{"formula": "HgBe2Te3", "sg": "Cmc21", "xc": "HSE06 with spin-orbit coupling", "calculated electronic band gap [eV]": 1.6}
{"formula": "rutile-type iridium oxide", "xc": "r2SCAN", "calculated electronic band gap [eV]": 0.0, "observed": "band gap 0 eV (rutile, metallic, no gap)"}
{"formula": "monoclinic rubidium actinium plutonium telluride Rb2AcPuTe4", "sg": "P2/m", "xc": "HSE06", "calculated electronic band gap [eV]": 2.2}
{"formula": "tetragonal Au-Zn-Al compound Au3ZnAl2", "sg": "P4/mmm", "case": "at the lattice parameters of Ni3ZnAl2", "xc": "r2SCAN", "calculated electronic band gap [eV]": 0.0}
{"formula": "monoclinic CaCrO8P2", "sg": "C2/m", "xc": "HSE06", "calculated electronic band gap [eV]": 1.7}
{"formula": "cubic Nb-Mo-Pt compound Nb2MoPt", "sg": "Fm-3m", "xc": "AM05", "calculated electronic band gap [eV]": 0.0}
{"formula": "tetragonal barium strontium indium oxide BaSr2In2O6", "sg": "I4/mmm", "xc": "r2SCAN", "calculated electronic band gap [eV]": 1.3}
{"formula": "orthorhombic GeHgS4Sr", "sg": "Ama2", "xc": "HSE06", "calculated electronic band gap [eV]": 2.9}